crystal & space group & functional & result \\
\hline
YOs2Al2B & P4/mmm & PBEsol & unit cell volume 94.47 Å³; number of formula units Z 1 \\
Ba16Te7SeO40 & No. 2 & r2SCANh & unit cell volume (64 atoms) 995.2 Å³ \\
Sn2Si3 & No. 8 & GFN1-xTB (tight binding) & unit cell volume (20 atoms) 516.1 Å³; volume per atom 25.81 Å³ \\
Sn2SeSO10 & No. 5 & r²SCAN & unit cell volume (Z = 2) 385.8 Å³ \\
CaB3N4H & No. 14 & r²SCAN & unit cell volume 377.6 Å³; number of formula units Z 4 \\
GaInS3 & No. 36 & r2SCAN+rVV10 & unit cell volume 445.8 Å³; number of formula units Z 4 \\
InBPSb & P3m1 & LDA & unit cell volume (Z = 1) 84.10 Å³ \\
Bi3AgO6 & No. 10 & HSE06 & unit cell volume (10 atoms) 153.7 Å³ \\